DFT results

r²SCAN+rVV10 run on P2S4Zr5 [#166] (remark: metallic, and in good metals electrons carry most of the heat) finished: B/G ratio = 1.95, P-wave velocity VP = 5.00 km/s, sound velocity vT (shear mode) = 2.76 km/s, Debye-averaged speed of sound = 3.07 km/s, Debye characteristic temperature = 341 K, minimum lattice thermal conductivity = 0.81 W/(m·K)
r2SCAN run on TiNi on 3C-SiC(001) finished: γ_int = 1.50 J m⁻²
r²SCAN with spin–orbit coupling run on Ti(PO4)F [C2/c], holes finished: Seebeck coefficient at 600 K and a carrier concentration of 1e+18 cm⁻³ = 819 uV/K, Seebeck coefficient at 600 K and a carrier concentration of 1e+19 cm⁻³ = 620 uV/K, Seebeck coefficient at 600 K and a carrier concentration of 1e+20 cm⁻³ = 422 uV/K, Seebeck coefficient at 600 K and a carrier concentration of 1e+21 cm⁻³ = 225 uV/K
r²SCAN+rVV10 run on Rb2PaPuSe4 [P2/m] finished: μ_0M_s = 0.32 T, spin polarization ratio at the Fermi level = 100 %
HSE06 run on HgMg2S4Zn [#156] finished: wavenumber of the lowest-lying optical phonon at the Brillouin zone centre (negative if imaginary) = 33.06 1/cm
r2SCAN run on Ag2CuSr2 [#12] finished: shear modulus μ = 16.4 GPa, Young's modulus (Y) = 42.4 GPa, Poisson's ratio ν = 0.30, density = 5.53 g/cm³, bulk modulus of elasticity = 33.4 GPa, universal anisotropy index A^U = 0.29
r2SCAN run on Li2PdRh2O6 [C2/m] finished: formation enthalpy = -1.18 eV/atom
r²SCAN+rVV10 run on C12H15NO5S [#4] finished: absolute value of the nuclear quadrupole coupling constant of sulfur = 12.7 MHz, frequency of the uppermost S NQR line = 6.39 MHz